{"compound": "Na6BeO4", "space_group": "P63mc", "method": "DFT-r2SCAN", "remark": "without LO-TO splitting", "ω_max(Γ) [cm-1]": 656}